Computed values

PBEsol+DMFT run on BaSrCo4P8 (P4/mmm) finished: electronic specific heat coefficient Cel/T = 25.73 mJ/(mol K²)
r2SCAN+rVV10 run on AgMn2GeTe4 (I-42m) finished: S_vib at 50 K = 79.2 J/(mol K), S_vib at 100 K = 167.2 J/(mol K), S_vib at 200 K = 286.4 J/(mol K), S_vib at 298 K = 362.4 J/(mol K), S_vib at 600 K = 499.2 J/(mol K), S_vib at 1000 K = 600.8 J/(mol K)
PBEsol+DMFT run on Ta3MoN2 (P3m1) finished: electronic specific heat coefficient Cel/T = 7.902 mJ/(mol K²)
PBEsol+DMFT run on rock-salt NbC (Fm-3m), under biaxial strain of -1.6% in the (110) plane finished: electronic specific heat coefficient Cel/T = 1.770 mJ/(mol K²); vs experimental value: unstrained NbC (Fm-3m): Sommerfeld coefficient 2.6 mJ/(mol K²) (low-temperature specific heat)
r²SCAN run on Gd3ScO6 (R-3) finished: S_vib at 50 K = 14 J/(mol K), S_vib at 100 K = 54 J/(mol K), S_vib at 200 K = 141 J/(mol K), S_vib at 298 K = 215 J/(mol K), S_vib at 600 K = 371 J/(mol K), S_vib at 1000 K = 494 J/(mol K)
r²SCAN run on TaRh6In5 (Cmmm) finished: E_hull = 3 meV atom⁻¹, cohesive energy (E_coh) = 4.92 eV per atom, electronic DOS g(EF) = 0.35 per eV per atom, band value of the electronic specific heat coefficient = 9.7 mJ/(mol K²), density = 11.59 g cm⁻³, formation energy per atom including spin-orbit coupling = -0.535 eV per atom
r2SCAN+rVV10 run on amorphous Ti82Bi18 oxide (remark: a learned potential made the glass) finished: phonon entropy at 300 K = 2.27 k_B per atom, zero-point energy per atom = 70.4 meV atom⁻¹
PBEsol+DMFT run on TaVIr6Al4 (I4/mmm) finished: electronic specific heat coefficient Cel/T = 14.33 mJ/(mol K²)
PBEsol+DMFT run on Co2C (Pnnm) finished: electronic specific heat coefficient Cel/T = 9.651 mJ/(mol K²)
PBEsol+DMFT run on MoTe2 (C2/m) finished: electronic specific heat coefficient Cel/T = 2.130 mJ/(mol K²)
r²SCAN run on Ti4TaFe5 (P4/mmm) finished: E_hull = 26 meV atom⁻¹, cohesive energy (E_coh) = 5.18 eV per atom, electronic DOS g(EF) = 0.41 per eV per atom, band value of the electronic specific heat coefficient = 9.6 mJ/(mol K²), density = 8.27 g cm⁻³, formation energy per atom including spin-orbit coupling = -0.180 eV per atom
r²SCAN run on AgAl with 2 of 10 Ag atoms replaced by Ni and 1 of 10 Al atoms by Pb (remark: it fails the test of stability) finished: relative volume change upon formation from the pure elements = 0.661 %, formation enthalpy ΔHf = 0.0219 eV/atom, reaction energy for formation from competing phases = 0.20 eV/atom
r²SCAN run on Nb2VFe (P4/mmm) finished: E_hull = 104 meV atom⁻¹, cohesive energy (E_coh) = 5.51 eV per atom, electronic DOS g(EF) = 0.88 per eV per atom, band value of the electronic specific heat coefficient = 8.32 mJ/(mol K²), density = 8.12 g cm⁻³
r²SCAN run on CaAg2Au10 (Fmmm) finished: E_hull = 62 meV atom⁻¹, cohesive energy (E_coh) = 3.41 eV per atom, electronic DOS g(EF) = 0.24 per eV per atom, band value of the electronic specific heat coefficient = 7.3 mJ/(mol K²), density = 14.89 g cm⁻³, formation energy per atom including spin-orbit coupling = -0.172 eV per atom
r2SCAN+rVV10 run on La3SbN (P6_3/mmc) finished: E_hull = 20 meV atom⁻¹, cohesive energy (E_coh) = 5.33 eV per atom, electronic DOS g(EF) = 0.60 per eV per atom, band value of the electronic specific heat coefficient = 7.05 mJ/(mol K²), density = 7.13 g cm⁻³, formation energy per atom including spin-orbit coupling = -1.279 eV per atom
r²SCAN run on Pd4InSb (Pnma) finished: E_hull = 31 meV atom⁻¹, cohesive energy (E_coh) = 4.04 eV per atom, electronic DOS g(EF) = 0.25 per eV per atom, band value of the electronic specific heat coefficient = 3.54 mJ/(mol K²), density = 10.66 g cm⁻³, formation energy per atom including spin-orbit coupling = -0.477 eV per atom
r2SCAN, harmonic run on Ca16BiSi7O31F (Cm) finished: band-edge frequency ratio f_upper/f_lower of the first phononic bandgap calculated with r2SCAN (1 if no gap exists) = 1.02, vibrational zero-point energy at the r²SCAN level = 73.8 meV atom⁻¹, vib. entropy (298 K, r2SCAN) = 1008 J/(mol K)
PBEsol+DMFT run on HfZr3V4Sn4 (Amm2) finished: electronic specific heat coefficient Cel/T = 26.48 mJ/(mol K²)
r²SCAN run on Mg2Ag4Zn3 (C2/m) finished: E_hull = 26 meV atom⁻¹, cohesive energy (E_coh) = 2.25 eV per atom, electronic DOS g(EF) = 0.24 per eV per atom, band value of the electronic specific heat coefficient = 5.13 mJ/(mol K²), density = 7.53 g cm⁻³
r2SCAN+U+rVV10 run on Cs2RbCr2Br7 (I4/mmm) finished: E_hull = 26 meV atom⁻¹, electronic DOS g(EF) = 0.18 per eV per atom, band value of the electronic specific heat coefficient = 5.2 mJ/(mol K²), density = 4.33 g cm⁻³
r²SCAN run on PdBi IMC finished: relative volume change upon formation from the pure elements = -12.57 %, formation enthalpy ΔHf = -58.98 kJ/mol, reaction energy for formation from competing phases = -14.74 kJ/mol
PBEsol run on MgPt3O6 (Cmmm) finished: lowest ω_opt(Γ) (< 0 if imaginary) = 130.1 cm^-1, αV/3 (300 K) = 5.642 ppm/K, Grüneisen parameter at 300 K = 1.322, Cp(300 K) = 181.6 J/(mol K), standard entropy at 298.15 K = 172.0 J/(mol K)
PBEsol+DMFT run on Hf4VN4 (110) (I4/m), 4.9 Å thick film finished: electronic specific heat coefficient Cel/T = 23.508 mJ/(mol K²)
PET-OMAD-S (machine-learned potential) run on Ga4AsP3 (Cm) finished: αV/3 (300 K) = 4.686 ppm/K, Grüneisen parameter at 300 K = 0.588, Cp(300 K) = 179.20 J/(mol K), standard entropy at 298.15 K = 232.64 J/(mol K)